{"compound": "α-Hg₃K₂S₈Sn₂", "method": "rVV10", "cell volume (60 atoms) [Å³]": 1676}